Calculated properties

Formula; Space group; Case; Functional; Remark; Result
AuLa2LiO2Se2; P-4m2; -; r2SCAN+D3(BJ)-ATM; -; "min. optical phonon freq. at Γ (imag. as negative) 22.98 1/cm; average electronic part of the relative permittivity 6.864; static refractive index n(0) averaged over directions 2.620"
Lu3GeSe2; Immm; lattice parameters set to Sc3GeSe2 values; HSE; -; min. optical phonon freq. at Γ (imag. as negative) 75.39 1/cm
Ag3AsSe4; P-43m; under biaxial strain of -2.4% in the (111) plane, other dimensions fixed; r²SCAN; -; min. optical phonon freq. at Γ (imag. as negative) -28.11 1/cm
CdSrNBr; R-3m; -; PET-MAD-S 1.6+D3(BJ) (machine-learned potential); -; min. optical phonon freq. at Γ (imag. as negative) 17.77 1/cm
Sc2AlIn; Fm-3m; -; SevenNet-0 (machine-learned potential); -; min. optical phonon freq. at Γ (imag. as negative) 109.5 1/cm
Ti2Co; I4/mmm; at 8 GPa; HSE; -; min. optical phonon freq. at Γ (imag. as negative) 243.9 1/cm
SnGe2SiS8; P-4; on the lattice of SnGe2SiSe8; MACE-MPA-0 (machine-learned potential); -; min. optical phonon freq. at Γ (imag. as negative) 36.30 1/cm
D019 SnNi3; -; (10-10) in-plane biaxial strain of +1.6%; GGA-PBEsol; -; min. optical phonon freq. at Γ (imag. as negative) 100.8 1/cm
Ba2SeH2; I4/mmm; -; r2SCAN+D3(BJ); -; "min. optical phonon freq. at Γ (imag. as negative) 74.12 1/cm; average electronic part of the relative permittivity 4.746; static refractive index n(0) averaged over directions 2.179; double refraction (ne − no) -0.005"
ScGeTe3; P-31m; -; DFT-LDA; -; min. optical phonon freq. at Γ (imag. as negative) 56.70 1/cm
IrY2Si; Amm2; -; HISS; -; min. optical phonon freq. at Γ (imag. as negative) 92.56 1/cm
GaIn3N2As2; Cm; under biaxial strain of +1% in the (010) plane, other dimensions fixed; r²SCAN; -; min. optical phonon freq. at Γ (imag. as negative) 50.83 1/cm
GaLaF6; R-3; lattice parameters set to LaRhF6 values; r²SCAN; doubtful: it relaxed to a cell whose proportions differ from the given one's by over 8%; "min. optical phonon freq. at Γ (imag. as negative) 110.1 1/cm; average electronic part of the relative permittivity 2.194; static refractive index n(0) averaged over directions 1.481; double refraction (ne − no) 0.025"
KCsAs2O4; C2; lattice parameters set to CsKSb2O4 values; GGA-PBEsol; -; "min. optical phonon freq. at Γ (imag. as negative) -132.3 1/cm; average electronic part of the relative permittivity 3.199; static refractive index n(0) averaged over directions 1.788"
CuVO3; Cmcm; -; HSE; -; min. optical phonon freq. at Γ (imag. as negative) -72.51 1/cm
AlCdH5; Immm; -; optB88-vdW; -; min. optical phonon freq. at Γ (imag. as negative) -181.0 1/cm